[DFT (PBEsol)] Cu4NiCo3 (space group C2) (remark: another spin order may be lower): total spin moment = 5.04 μB/formula unit
[PBE+U] CoCaLi2F7 (space group Ima2): net magnetisation = 0.00 μB per formula unit